CdMg2Se3 (Cc) by r²SCAN → unit cell volume 650.2 Å³, number of formula units Z 4
PPd2 (Fm-3m) by PET-OMat-S (machine-learned potential) → unit cell volume (Z = 4) 187.9 Å³, volume per atom 15.66 Å³
Bi2RuFeO6 (P4/mmm) by GGA-PBEsol → unit cell volume (Z = 1) 118.4 Å³
La2OSe2 (Cmcm) by DFT-LDA → unit cell volume 467.1 Å³, number of formula units Z 4, volume per atom 23.36 Å³
CdCu2S3SeSi (Cm) by r²SCAN → unit cell volume 317.3 Å³, number of atoms in the cell 16, volume per atom 19.83 Å³
CuNa2PS4 (I-42m) by HSEsol → unit cell volume 341.6 Å³, number of atoms in the cell 16
Ag3In (P-6m2) by PET-MAD-S 1.6 (machine-learned potential) → unit cell volume 75.46 Å³, number of atoms in the cell 4
PbSeSn4Te4 (I4mm) by MACE-MPA-0 (machine-learned potential) → unit cell volume (20 atoms) 647.9 Å³
Fe8Ni4P5 (I4/m) by GGA-PBE → unit cell volume (34 atoms) 373.7 Å³
Heusler Co2GaMn by r²SCAN → unit cell volume (16 atoms) 182.9 Å³
Bi4Pt2Sr (P42/mnm) by r2SCAN+rVV10 → unit cell volume (Z = 2) 375.2 Å³
CdHgSTe (P3m1) by PET-OMat-S (machine-learned potential) → unit cell volume (4 atoms) 126.2 Å³
CaO3Zn2 (Immm) by GGA-PBEsol → unit cell volume 137.6 Å³, number of formula units Z 2
SbSe5 (P2/m) by r2SCAN-L → unit cell volume 153.7 Å³, number of formula units Z 1
Sr3AsCl3 (Pm-3m) by r2SCAN+rVV10 → unit cell volume (7 atoms) 221.8 Å³
V3Ir2 (Fmmm) by r²SCAN → unit cell volume (20 atoms) 273.4 Å³
GeNi2Pt2Si3 (Pm) by revPBE → unit cell volume 116.0 Å³, number of atoms in the cell 8, volume per atom 14.50 Å³
Ni3Pd (Cmmm) by EAM (force field) → unit cell volume 96.45 Å³, number of atoms in the cell 8
geikielite (MgO3Ti) (R-3) by PET-MAD-S 1.6 (machine-learned potential) → unit cell volume (hexagonal axes, Z = 6) 306.6 Å³
Li5NbO5 (P-1) by HSE → unit cell volume (Z = 2) 215.2 Å³
PPtSc (P-6m2) by PET-OMAD-S (machine-learned potential) → unit cell volume 49.08 Å³, number of formula units Z 1
MgAg2Te2 (P-3m1) by GGA-PBEsol → unit cell volume (5 atoms) 121.5 Å³
GeB5O7F3 (Cc) by GGA-PBEsol → unit cell volume (Z = 4) 678.4 Å³
Nb3Co (Pm-3n) by BEEF-vdW → unit cell volume (8 atoms) 131.2 Å³, volume per atom 16.40 Å³